First-principles data

Compound  Symmetry  Theory  Result
TiCoPtAl  F-43m  DFT-r2SCAN  unit cell volume (Z = 4) 223.4 Å³
L12 TaRh3  -  DFT-r2SCAN  unit cell volume 57.68 Å³; number of formula units Z 1
Ba4SnSiS8  Pm, #6  DFT-r2SCAN  unit cell volume 402.5 Å³; number of formula units Z 1; volume per atom 28.75 Å³
CsOsF6  R-3, #148  MS0  unit cell volume (hexagonal axes, 24 atoms) 433.9 Å³
Fe2CoNiPd4P4  I-42m  DFT-r2SCAN  unit cell volume 300.8 Å³; number of atoms in the cell 24
Ag2HgSiS4  I-42m, #121  DFT-r2SCAN  unit cell volume (Z = 2) 358.2 Å³
KMg2BiTe  Pnma, #62  HSE06+D3  unit cell volume (20 atoms) 614.2 Å³; volume per atom 30.71 Å³
Li2Ni2TeO6  C2, #5  r2SCAN+U  unit cell volume (22 atoms) 226.8 Å³; volume per atom 10.31 Å³